Calculated properties

Formula & Symmetry & Theory & Result & experiment \\
\hline
Rb2LiVSe4 & #70 & GGA-PBE & calculated density 3.48 g/cc; formation energy with respect to competing phases -66 meV per atom; cohesive energy Ec 3.46 eV atom⁻¹ & - \\
příbramite (CuSbSe2) & Pnma & HSE & theoretical direct band gap 1.07 eV & - \\
rocksalt muriate of potash & #225 & PET-OMAD-S (machine-learned potential) & modulus of rigidity (Hill average) 9.80 GPa; Young's modulus (Voigt–Reuss–Hill average) 24.87 GPa; single-crystal elastic constant C11 41.25 GPa; single-crystal elastic constant C12 6.20 GPa; single-crystal elastic constant C44 6.51 GPa; highest Γ-point phonon frequency of the simulation cell 139.7 cm⁻¹ & shear modulus 10 GPa, Young's modulus 25 GPa (cubic, 293 K, polycrystalline average calculated from single-crystal elastic data), C11 40.95 GPa (adiabatic), C12 6.6 GPa (single crystal, 300 K, adiabatic), C44 6.2 GPa (rock-salt, single crystal, 293 K) \\
LaCd2Ge2 & P-3m1 & MACE-MPA-0 (machine-learned potential) & single-crystal elastic constant C44 22.56 GPa; ν (Hill average) 0.290; longitudinal acoustic velocity (polycrystalline average) 3.749 km s⁻¹; S-wave velocity of the polycrystalline material 2.037 km s⁻¹; θD^el 229.5 K & - \\